ThCu3Al2 [Cmmm] by r²SCAN → product of resistivity and electron mean free path along the least favourable axis 18.5 ×10⁻¹⁶ Ω m²
NiRu3P4 [Pm] by r²SCAN → product of resistivity and electron mean free path along the least favourable axis 41.7 ×10⁻¹⁶ Ω m²